According to HSE06, ZnGa4As4S (Imm2) has a computed direct gap E$_g$^dir of 1.55 eV.
According to r2SCAN+U, RbWF6 (P-1) has a m$_e$* of 18.00 mₑ.
At the r²SCAN level, tetragonal La$_2$Ni$_4$Ge$_3$Si (P$\bar{4}$m2) shows a 5d-projected local density of states at the Fermi level per eV per lanthanum atom of 0.72, a 4f-projected local density of states at the Fermi level per eV per lanthanum atom of 0.082, a 3d-projected local density of states at the Fermi level per eV per nickel atom of 0.65, a 4s-projected local density of states at the Fermi level per eV per germanium atom of 0.025, a 4p-projected local density of states at the Fermi level per eV per germanium atom of 0.45 and a 3p-projected local density of states at the Fermi level per eV per silicon atom of 0.28.
At the a hydrogen-like model (on r2SCAN+rVV10's band mass) level, the Ag$_{\mathrm{i}}$ defect in monoclinic Ag$_2$CdSnTe$_3$S (Cm) (remark: a hydrogen-like estimate) shows a donor level below the CBM of 0.01 eV and a depth of the deepest CTL from the closest band edge of 0.01 eV.
According to r²SCAN, Hf2Zr3 (C2/c) has a formation energy of 0.01 eV/atom.
According to r2SCAN+rVV10, triclinic C$_{14}$H$_{12}$CuN$_2$O$_{10}$ (P$\bar{1}$) has a C 2p orbital occupancy per atom of 2.3, an occupied C 2p band center relative to the valence band maximum of -5.51 eV, an O 2p orbital occupancy per atom of 4.7 and an occupied O 2p band center relative to the valence band maximum of -4.07 eV.
At the r2SCAN+rVV10 shifted to the HSE06 gap level, Na2BiInBr6 (R3) shows a direct absorption onset at α = 1 μm⁻¹ of 3.02 eV, a computed blueshift of the absorption onset from the bandgap of 0.07 eV, a direct absorption onset at α = 10 μm⁻¹ of 3.15 eV, a direct-transition absorption coefficient α(589 nm) of 0.00 per μm and an ideal solar cell efficiency η (thickness L = 0.5 μm, direct absorption) of 4.2 %.
According to r2SCAN+rVV10, orthorhombic Rb$_3$NbPo$_2$Se$_2$ (Fmm2) has an energy above the convex hull of 59 meV per atom, a cohesion energy of 3.46 eV/atom, a volumetric mass density of 4.78 g cm⁻³ and an energy of formation including the spin-orbit interaction of -0.973 eV/atom.